Calculated properties

TaNbPd3 (P4mm) by PBEsol -> volume of the conventional unit cell (Z = 2) 157.8 Å³
AlGa4Sb3As2 (R3m) by r2SCAN -> volume of the conventional unit cell (hexagonal axes, 30 atoms) 797.3 Å³, volume per atom 26.58 Å³
ordered In0.5Ga0.25Al0.25N (Fmm2) by GFN1-xTB (tight binding) -> volume of the conventional unit cell 945.2 Å³, number of atoms in the cell 64
UIrGe (Pnma) by r2SCAN -> volume of the conventional unit cell (12 atoms) 228.4 Å³